Simulation summary

r2SCAN+rVV10 predicts that Im-3m Nb(111) on P-3m1 Ta2C(0001) has a work of separation (WoS) of 4.22 J/m^2, a minimum atom–atom distance between film and substrate of 2.65 Å and a junction contact potential of -1.14 eV.
r2SCAN+rVV10 gives P31c Si3N4(10-10) on Fddd RuGa2(111) a work of separation (WoS) of 2.21 J/m^2, a minimum atom–atom distance between film and substrate of 1.89 Å and an interfacial dipole energy of -0.06 eV.